{"formula": "PdCaSiN", "sg": "P4/nmm", "xc": "PBEsol+DMFT", "Sommerfeld coefficient γ [mJ/(mol K²)]": 2.608}
{"formula": "amorphous Ta78Ni22", "xc": "r2SCAN", "remark": "a learned potential made the glass; some cells are partly ordered", "S_vib at T = 300 K [k_B per atom]": 4.65, "ZPE [meV atom⁻¹]": 25.3}
{"formula": "Tl5Mn3Cl12", "sg": "P-62m", "xc": "r2SCAN+U+rVV10", "E_hull [meV atom⁻¹]": 48, "density of states at the Fermi level [per eV per atom]": 0.33, "bare linear specific-heat coefficient γb [mJ/(mol K²)]": 15.8, "ρ_calc [g/cc]": 5.08, "ΔEf with SOC [eV/atom]": -1.289}
{"formula": "Al12Ni7Mg2", "sg": "P-6", "xc": "r2SCAN", "E_hull [meV atom⁻¹]": 120, "cohesive energy [eV/atom]": 4.18, "density of states at the Fermi level [per eV per atom]": 0.34, "bare linear specific-heat coefficient γb [mJ/(mol K²)]": 16.8, "ρ_calc [g/cc]": 4.51}
{"formula": "Ir2LaB2C", "sg": "I4/mmm", "xc": "r2SCAN", "heat capacity at constant volume (50 K) [J/(mol K)]": 30.0, "heat capacity at constant volume (100 K) [J/(mol K)]": 62.4, "heat capacity at constant volume (200 K) [J/(mol K)]": 99.0, "heat capacity at constant volume (298 K) [J/(mol K)]": 117.6, "heat capacity at constant volume (600 K) [J/(mol K)]": 138.0, "heat capacity at constant volume (1000 K) [J/(mol K)]": 145.2}
{"formula": "RhSrTeO6", "sg": "P312", "xc": "r2SCAN", "heat capacity at constant volume (50 K) [J/(mol K)]": 27.9, "heat capacity at constant volume (100 K) [J/(mol K)]": 69.3, "heat capacity at constant volume (200 K) [J/(mol K)]": 130.5, "heat capacity at constant volume (298 K) [J/(mol K)]": 167.4, "heat capacity at constant volume (600 K) [J/(mol K)]": 206.1, "heat capacity at constant volume (1000 K) [J/(mol K)]": 217.8}
{"formula": "NaAgTe2Se4", "sg": "I-42m", "xc": "r2SCAN+rVV10", "E_hull [meV atom⁻¹]": 88, "cohesive energy [eV/atom]": 2.75, "density of states at the Fermi level [per eV per atom]": 0.25, "bare linear specific-heat coefficient γb [mJ/(mol K²)]": 4.64, "ρ_calc [g/cc]": 5.28, "ΔEf with SOC [eV/atom]": -0.230}
{"formula": "PtNi2S6", "sg": "C2/m", "xc": "r2SCAN+rVV10", "phonon entropy at 50 K [J/(mol K)]": 14.4, "phonon entropy at 100 K [J/(mol K)]": 51.3, "phonon entropy at 200 K [J/(mol K)]": 139.5, "phonon entropy at 298 K [J/(mol K)]": 212.4, "phonon entropy at 600 K [J/(mol K)]": 357.3, "phonon entropy at 1000 K [J/(mol K)]": 469.8}
{"formula": "Sc3SnO", "sg": "P4/mbm", "xc": "r2SCAN", "E_hull [meV atom⁻¹]": 61, "cohesive energy [eV/atom]": 5.27, "density of states at the Fermi level [per eV per atom]": 0.60, "bare linear specific-heat coefficient γb [mJ/(mol K²)]": 7.10, "ρ_calc [g/cc]": 5.07, "ΔEf with SOC [eV/atom]": -1.630}
{"formula": "VOF3", "sg": "P2_1/c", "xc": "r2SCAN+rVV10", "heat capacity at constant volume (50 K) [J/(mol K)]": 15.0, "heat capacity at constant volume (100 K) [J/(mol K)]": 42.5, "heat capacity at constant volume (200 K) [J/(mol K)]": 76.5, "heat capacity at constant volume (298 K) [J/(mol K)]": 93.5, "heat capacity at constant volume (600 K) [J/(mol K)]": 114.0, "heat capacity at constant volume (1000 K) [J/(mol K)]": 120.5}
{"formula": "CrGeTe3", "sg": "R-3", "xc": "r2SCAN+rVV10", "heat capacity at constant volume (50 K) [J/(mol K)]": 49.5, "heat capacity at constant volume (100 K) [J/(mol K)]": 88.0, "heat capacity at constant volume (200 K) [J/(mol K)]": 112.5, "heat capacity at constant volume (298 K) [J/(mol K)]": 119.0, "heat capacity at constant volume (600 K) [J/(mol K)]": 123.0, "heat capacity at constant volume (1000 K) [J/(mol K)]": 124.0}
{"formula": "LaRuNAs", "sg": "P4/nmm", "xc": "PBEsol+DMFT", "Sommerfeld coefficient γ [mJ/(mol K²)]": 3.064}
{"formula": "Bi2RhCa", "sg": "P4/nmm", "xc": "r2SCAN+rVV10, harmonic", "upper-to-lower edge frequency ratio of the lowest phonon band gap (r2SCAN, 1 if no gap)": 1.16, "zero-point energy (r2SCAN) [meV atom⁻¹]": 20.3, "DFT (r2SCAN) vibrational entropy at T = 298 K [J/(mol K)]": 177.6}
{"formula": "LiBa2Pd4Bi3", "sg": "P-4m2", "xc": "r2SCAN+rVV10", "E_hull [meV atom⁻¹]": 11, "cohesive energy [eV/atom]": 3.84, "density of states at the Fermi level [per eV per atom]": 0.44, "bare linear specific-heat coefficient γb [mJ/(mol K²)]": 10.4, "ρ_calc [g/cc]": 8.91, "ΔEf with SOC [eV/atom]": -0.657}
{"formula": "Cu3Pd12V", "sg": "P4/mmm", "xc": "r2SCAN", "E_hull [meV atom⁻¹]": 21, "cohesive energy [eV/atom]": 4.22, "density of states at the Fermi level [per eV per atom]": 0.98, "bare linear specific-heat coefficient γb [mJ/(mol K²)]": 37.0, "ρ_calc [g/cc]": 11.08}
{"formula": "ZnRhMnCr", "sg": "F-43m", "xc": "r2SCAN", "E_hull [meV atom⁻¹]": 25, "cohesive energy [eV/atom]": 3.71, "density of states at the Fermi level [per eV per atom]": 0.35, "bare linear specific-heat coefficient γb [mJ/(mol K²)]": 3.32, "ρ_calc [g/cc]": 8.24}
{"formula": "La5Sn2", "sg": "C2/c", "xc": "r2SCAN", "E_hull [meV atom⁻¹]": 51, "cohesive energy [eV/atom]": 4.32, "density of states at the Fermi level [per eV per atom]": 1.00, "bare linear specific-heat coefficient γb [mJ/(mol K²)]": 16.52, "ρ_calc [g/cc]": 6.56, "ΔEf with SOC [eV/atom]": -0.585}
{"formula": "compound Cu10Sb3", "xc": "r2SCAN", "volumetric change from elements to compound [%]": -11.7, "energy of formation ΔEf [kJ/mol]": 108.0, "E(compound) − E(competing phases) [kJ/mol]": 108, "elastic modulus [GPa]": 92.3, "bulk modulus [GPa]": 114, "modulus of rigidity (G) [GPa]": 34}
{"formula": "BaCaH2P2O8", "sg": "P2_1/c", "xc": "r2SCAN", "heat capacity at constant volume (50 K) [J/(mol K)]": 43, "heat capacity at constant volume (100 K) [J/(mol K)]": 101, "heat capacity at constant volume (200 K) [J/(mol K)]": 168, "heat capacity at constant volume (298 K) [J/(mol K)]": 211, "heat capacity at constant volume (600 K) [J/(mol K)]": 283, "heat capacity at constant volume (1000 K) [J/(mol K)]": 316}
{"formula": "ZrLi2TeO6", "sg": "R3", "xc": "r2SCAN", "heat capacity at constant volume (50 K) [J/(mol K)]": 17, "heat capacity at constant volume (100 K) [J/(mol K)]": 63, "heat capacity at constant volume (200 K) [J/(mol K)]": 141, "heat capacity at constant volume (298 K) [J/(mol K)]": 184, "heat capacity at constant volume (600 K) [J/(mol K)]": 229, "heat capacity at constant volume (1000 K) [J/(mol K)]": 242}
{"formula": "Ag4SbTe2", "sg": "C2", "xc": "r2SCAN+rVV10", "E_hull [meV atom⁻¹]": 115, "cohesive energy [eV/atom]": 2.88, "density of states at the Fermi level [per eV per atom]": 0.28, "bare linear specific-heat coefficient γb [mJ/(mol K²)]": 4.55, "ρ_calc [g/cc]": 7.94, "ΔEf with SOC [eV/atom]": 0.048}
{"formula": "La2EuH8", "sg": "Immm", "xc": "r2SCAN", "E_hull [meV atom⁻¹]": 0.0, "cohesive energy [eV/atom]": 3.30, "density of states at the Fermi level [per eV per atom]": 0.17, "bare linear specific-heat coefficient γb [mJ/(mol K²)]": 4.4, "ρ_calc [g/cc]": 5.54}
{"formula": "Ni2HoGe2", "sg": "I4/mmm", "xc": "r2SCAN", "E_hull [meV atom⁻¹]": 0.0, "density of states at the Fermi level [per eV per atom]": 0.60, "bare linear specific-heat coefficient γb [mJ/(mol K²)]": 7.10, "ρ_calc [g/cc]": 9.04}
{"formula": "glassy La-Ta-Ge-O (cation ratio La:Ta:Ge = 42:31:27)", "xc": "r2SCAN+rVV10", "remark": "a learned potential made the glass", "S_vib at T = 300 K [k_B per atom]": 2.66, "ZPE [meV atom⁻¹]": 65.9}
{"formula": "EuY2Se3", "sg": "P-3m1", "xc": "r2SCAN+rVV10", "E_hull [meV atom⁻¹]": 0.0, "cohesive energy [eV/atom]": 5.36, "density of states at the Fermi level [per eV per atom]": 0.38, "bare linear specific-heat coefficient γb [mJ/(mol K²)]": 5.40, "ρ_calc [g/cc]": 6.31}
{"formula": "NiNbP", "sg": "Pnma", "xc": "r2SCAN", "heat capacity at constant volume (50 K) [J/(mol K)]": 9.9, "heat capacity at constant volume (100 K) [J/(mol K)]": 33.6, "heat capacity at constant volume (200 K) [J/(mol K)]": 57.9, "heat capacity at constant volume (298 K) [J/(mol K)]": 66.3, "heat capacity at constant volume (600 K) [J/(mol K)]": 72.6, "heat capacity at constant volume (1000 K) [J/(mol K)]": 74.1}
{"formula": "Cd4MgTe5", "sg": "I-4m2", "xc": "PBEsol", "lowest Γ-point phonon frequency excluding acoustic modes (imaginary reported as negative) [1/cm]": 27.99, "coefficient of linear expansion at 300 K averaged over the three principal axes [ppm/°C]": 3.987, "average Grüneisen parameter at 300 K": 0.409, "isobaric heat capacity Cp at T = 300 K [J/(mol K)]": 242.1, "entropy (298.15 K) [J/(mol K)]": 465.5}
{"formula": "Sr2MgPd2Al", "sg": "Ibam", "xc": "r2SCAN", "E_hull [meV atom⁻¹]": 21, "cohesive energy [eV/atom]": 3.44, "density of states at the Fermi level [per eV per atom]": 0.53, "bare linear specific-heat coefficient γb [mJ/(mol K²)]": 7.44, "ρ_calc [g/cc]": 4.86}
{"formula": "IrTi", "sg": "P4/mmm", "xc": "r2SCAN", "E_hull [meV atom⁻¹]": 24, "cohesive energy [eV/atom]": 6.84, "density of states at the Fermi level [per eV per atom]": 0.93, "bare linear specific-heat coefficient γb [mJ/(mol K²)]": 4.40, "ρ_calc [g/cc]": 13.41, "ΔEf with SOC [eV/atom]": -0.927}
{"formula": "KRb3Cs2I6", "sg": "C2/m", "xc": "r2SCAN+rVV10", "heat capacity at constant volume (50 K) [J/(mol K)]": 230, "heat capacity at constant volume (100 K) [J/(mol K)]": 280, "heat capacity at constant volume (200 K) [J/(mol K)]": 294, "heat capacity at constant volume (298 K) [J/(mol K)]": 296, "heat capacity at constant volume (600 K) [J/(mol K)]": 299, "heat capacity at constant volume (1000 K) [J/(mol K)]": 299}
{"formula": "glassy germanium-antimony-selenium (12 at.% Ge, 19 at.% Sb and 69 at.% Se)", "xc": "r2SCAN+rVV10", "remark": "a learned potential made the glass", "S_vib at T = 300 K [k_B per atom]": 5.16, "ZPE [meV atom⁻¹]": 24.8}
{"formula": "Cd2Ti2B3", "sg": "P-3m1", "xc": "r2SCAN+rVV10, quasi-harmonic to first order, at constant pressure, with the electrons' part, if any", "Cp(300 K) from r2SCAN [J/(mol K)]": 130.2}